- Sm2Tl (Pmmn): r2SCAN (remark: metallic, and in good metals electrons carry most of the heat) K/μ 2.20, longitudinal sound velocity 3.03 km s⁻¹, transverse wave speed cT 1.61 km s⁻¹, Debye velocity 1.80 km s⁻¹, characteristic Debye temperature Θ 173 K, κph,min 0.36 W/m-K
- tetragonal magnesium boron nitride (Mg3BN3) (P4/mmm): r2SCAN K/μ 2.08, longitudinal sound velocity 8.54 km s⁻¹, transverse wave speed cT 4.62 km s⁻¹, Debye velocity 5.16 km s⁻¹, characteristic Debye temperature Θ 698 K, κph,min 2.0 W/m-K
- tetragonal Sr2La4Bi3N2 (I4/mmm): r2SCAN+rVV10 (remark: metallic, and in good metals electrons carry most of the heat) K/μ 1.84, longitudinal sound velocity 3.74 km s⁻¹, transverse wave speed cT 2.10 km s⁻¹, Debye velocity 2.34 km s⁻¹, characteristic Debye temperature Θ 223 K, κph,min 0.45 W/m-K
- tetragonal DyCoIn5 (P4/mmm): r2SCAN (remark: metallic, and in good metals electrons carry most of the heat) K/μ 1.86, longitudinal sound velocity 3.93 km s⁻¹, transverse wave speed cT 2.20 km s⁻¹, Debye velocity 2.45 km s⁻¹, characteristic Debye temperature Θ 261 K, κph,min 0.59 W/m-K
- Tl(HF)2(AsF6)F2 (P21/c): r2SCAN+rVV10 K/μ 2.81, longitudinal sound velocity 2.84 km s⁻¹, transverse wave speed cT 1.40 km s⁻¹, Debye velocity 1.57 km s⁻¹, characteristic Debye temperature Θ 205 K, κph,min 0.61 W/m-K
- hexagonal close-packed europium: r2SCAN (remark: metallic, and in good metals electrons carry most of the heat) K/μ 2.10, transverse wave speed cT 1.07 km s⁻¹, κph,min 0.19 W/m-K [observed: Eu (Im-3m): transverse speed of sound = 1.237 km/s (293 K)]
- cubic CaPt3O4 (Pm-3n): r2SCAN (remark: metallic, and in good metals electrons carry most of the heat) K/μ 3.51, longitudinal sound velocity 4.95 km s⁻¹, transverse wave speed cT 2.25 km s⁻¹, Debye velocity 2.53 km s⁻¹, characteristic Debye temperature Θ 328 K, κph,min 0.99 W/m-K
- triclinic chromium(II) phosphate (Cr3(PO4)2) (P-1): r2SCAN+U K/μ 1.73, longitudinal sound velocity 5.87 km s⁻¹, transverse wave speed cT 3.35 km s⁻¹, Debye velocity 3.72 km s⁻¹, characteristic Debye temperature Θ 486 K, κph,min 1.3 W/m-K